* IrPTe (space group P2₁3): DFT-PBEsol unit cell volume 218.5 Å³, number of formula units Z 4
* double perovskite Ba₂YNbO₆: DFT-PBEsol unit cell volume 594.0 Å³, number of atoms in the cell 40
* Cd₃Zn₂Se₂Te₃ (space group Imm2): DFT (LDA) unit cell volume 569.6 Å³, number of atoms in the cell 20
* ZrZnAl2 (space group P4/mmm): DFT (LDA) unit cell volume 63.99 Å³, number of atoms in the cell 4
* Ag₇Au₅In₂Sn₂ (space group I-42m): PET-MAD-S 1.6 (machine-learned potential) unit cell volume 600.0 Å³, number of formula units Z 2, volume per atom 18.75 Å³
* ZnCd3O2S2 (space group C2): r2SCAN+D3(BJ) unit cell volume 297.3 Å³, number of formula units Z 2, volume per atom 18.58 Å³
* xenotime YPO₄: DFT (LDA) unit cell volume 276.1 Å³, number of formula units Z 4
* V₅Cr₃ (space group R32): SevenNet-0 (machine-learned potential) unit cell volume (hexagonal axes, 24 atoms) 306.0 Å³
* CrTaO₂S₂ (space group Cmmm): MACE-MPA-0 (machine-learned potential) unit cell volume (12 atoms) 185.1 Å³
* Si₂STeSe₂ (space group Cm): optPBE-vdW unit cell volume (12 atoms) 374.8 Å³
* Co₂C (space group Pnnm): DFT-PBEsol unit cell volume 52.73 Å³, number of formula units Z 2
* EuBr3 (space group Cmcm): r2SCAN+D3(BJ) unit cell volume 474.9 Å³, number of formula units Z 4